HSE06 + SOC predicts that conduction-band electrons in TlAlO2 in No. 227 has a thermoelectric power at 300 K and a carrier density of 1e+18 cm⁻³ of -386 μV/K, a thermoelectric power at 300 K and a carrier density of 1e+19 cm⁻³ of -198 μV/K, a thermoelectric power at 300 K and a carrier density of 1e+20 cm⁻³ of -64 μV/K and a thermoelectric power at 300 K and a carrier density of 1e+21 cm⁻³ of -93 μV/K.
DFT-r2SCAN predicts that Sc3Hf2TiN6 in C2/m has an elastic constant C46 of -1.3 GPa.
DFT-r2SCAN predicts that Ti3FeB7 in Cmcm has an average Bader charge of Ti of 1.52 e, an average Bader charge of Fe of 0.34 e and an average Bader charge of B of -0.70 e.
self-consistent phonons (a learned potential corrected by r²SCAN, on DFT's structure as the potential relaxed it when warm) predicts that NaRhS2 in No. 166 (temperature: 300) has a minimum static SCPH frequency in the supercell at 300 K with a machine-learned potential corrected to r2SCAN of 47 cm-1, a static frequency of the softest cell-doubling mode at 300 K (SCPH, r2SCAN-corrected potential) of 47 cm-1, a static frequency of the lowest Γ-point optical phonon at 300 K from SCPH with an r2SCAN-corrected potential of 130 cm-1, a lowest optical phonon frequency at q = 0 in the static limit, if the mode is polar, at 300 K from SCPH with a machine-learned potential corrected to r2SCAN of 130 cm-1, an anharmonicity measure σ at 300 K from SCPH with an r2SCAN-corrected potential of 0.2 and a volume at 300 K from SCPH with an r2SCAN-corrected machine-learned potential of 17.89 Å3/atom.
r²SCAN+rVV10 with HSE06 band edges predicts that a CH/In2Se3-down van der Waals heterostructure has a conduction-band offset (CH minus In2Se3-down) of 2.93 eV.
r²SCAN+U predicts that MgCoAs2O7 in No. 14 has a largest local spin moment inside an integration sphere of 2.57 Bohr magnetons and a ΔE (lowest non-altermagnetic order minus lowest altermagnetic order) of -0.3 meV per magnetic atom.
In the lab, AlN (P63mc) shows a cohesive energy of 5.76 eV per atom (heats of formation). AFQMC gives wurtzite AlN in P63mc a cohesive energy of the solid of 5.855 eV per atom.
r²SCAN+rVV10 predicts that C12H28Cl2CuN4O10 in No. 2 has a separation of the two highest valence bands in the VBM spin channel of 1.04 eV and an energy separation between the spin-up and spin-down valence-band maxima of 0.91 eV.
r²SCAN+rVV10 shifted to the HSE06 gap gives ZrGeSeS3 in No. 36 a refractive index at 589 nm for light polarized along a of 3.77, a refractive index for 589 nm light polarised parallel to the b-axis of 2.89 and a n (E ∥ c, λ = 589 nm) of 3.47.
r²SCAN with HSE06 band edges predicts that a silicon vacancy (V_Si) in SrSi6N8 in No. 44 (4d position, fractional coordinates 0, 0.37, 0.49, optimal growth conditions for forming this defect) has a ΔHf (EF = E_VBM + Eg/2) of 6.65 eV.
DFT-r2SCAN gives RbLiCu2(SO4)2(OH)·H2O in No. 8 a local magnetic moment on Cu of 0.39 Bohr magnetons.
DFT-r2SCAN predicts that Y2Pd2Cu in No. 71 has an Y 4d projected DOS at the Fermi level (states/eV per Y atom) of 0.77, a Pd 4d projected DOS at the Fermi level (states/eV per Pd atom) of 0.13 and a Cu 3d projected DOS at the Fermi level (states/eV per Cu atom) of 0.071.
DFT-r2SCAN gives the (112) surface of La2Ni2Ge in Immm (no spin) a work function Φ of 2.97 eV.
DFT-PBEsol gives Sb3O4I in No. 123 a V/N of 17.3 Å3/atom.
r²SCAN+rVV10 with HSE06 band edges gives a 413 MAX phase AlTi4N3 (0001)/tetragonal La2O2Te (101) stack (remark: this method failed a lab check: a barrier's change between two metals on one substrate) an n-type Schottky barrier height of 0.665 eV and a p-type Schottky barrier height of 1.95 eV.
r²SCAN+rVV10 predicts that CrTi3Se8 in No. 166 has a formation energy from the elements of -1.13 eV per atom.